rhombohedral NiSr in #166
functional: r2SCAN+rVV10
calculated layer band gap: 0.00 eV

triclinic RhS2O6F2 in #2
functional: HSE
calculated layer band gap: 3.45 eV

trigonal AsP in #156
functional: HSE
calculated layer band gap: 2.54 eV